Simulation summary

1. BeCN2 in I-4m2, no. 119: PET-OMat-S (machine-learned potential) frequency of the lowest Γ-point optical mode (negative values denote imaginary frequencies) 358.0 cm-1
2. RbSi3BO8 in C2, no. 5: r2SCAN average Bader volume of Rb 25.6 Å3, average Bader volume of Si 2.7 Å3, average Bader volume of B 1.1 Å3, average Bader volume of O 16.5 Å3